La6Ru2PdBr3 [C2/m]
functional: r2SCAN+rVV10
formation energy: -1.12 eV per atom

SrSnSe2 [Cm]
functional: hybrid DFT (HSE06)
formation energy: -1.34 eV per atom

Co2B2O3Se3 [P1]
functional: r2SCAN+rVV10
formation energy: -1.39 eV per atom

InGa7N8 [Cm]
functional: DFT (r2SCAN)
formation energy: -0.55 eV per atom

BaSn3O4 [P-62c]
functional: DFT (r2SCAN)
formation energy: -1.86 eV per atom

AgHg2BS4 [Pmn21]
functional: DFT-PBEsol
formation energy: -0.25 eV per atom

AlRhPdZn [F-43m]
functional: PET-OMAD-S (machine-learned potential)
formation energy: -0.78 eV per atom

YZnPS [R-3m]
functional: DFT (LDA)
remark: doubtful: it includes the strain energy of another functional's geometry
formation energy: -1.22 eV per atom